Computed values

Crystal; Space group; Case; Functional; Remark; Result
tetragonal Sc₄HfCd; P4/mmm; -; HSE06; doubtful: it includes the strain energy of another functional's geometry; formation energy from the elements -0.05 eV atom⁻¹
tetragonal Sr₂HfGeO₆(001); P4/mmm; top layer SrO, then GeO₂, from the bulk band edges; r2SCAN; -; surface ionization potential 3.98 eV
As4SO7; P-1; on the lattice of P4SO7; r2SCAN+D3(BJ); -; average electron effective mass 1.12 m₀
orthorhombic TiV₃B₄; Pmm2; -; r2SCAN; -; "Ti 3d projected DOS at the Fermi level (states/eV per Ti atom) 0.43; V 3d projected DOS at the Fermi level (states/eV per V atom) 0.58; B 2p projected DOS at the Fermi level (states/eV per B atom) 0.038"
monoclinic Fe₃Pt₄Ni₂(100); C2/m; slab thickness = 7.8 Å; HSE12s; doubtful; spin polarization near E_F -20.33 %
monoclinic Ru₂AsP₃; Pm; -; r2SCAN; -; "zz component of the As electric-field-gradient tensor in its principal axis system -18.5 ×10²¹ V/m²; η of the EFG at As 0.91; abs(C_Q) for As 139 MHz; max. NQR freq. (As) 78.6 MHz"
tetragonal LaPd₂Sn₂; P4/nmm; -; r2SCAN; -; "Pd–Sn nearest-neighbor distance 2.62 angstrom; La–Pd nearest-neighbor distance 3.48 angstrom"
tetragonal Li₄BaAg₂; P4₂/mnm; -; r2SCAN; -; "avg. Bader charge (Li) 0.85 e; avg. Bader charge (Ba) 1.13 e; avg. Bader charge (Ag) -2.26 e"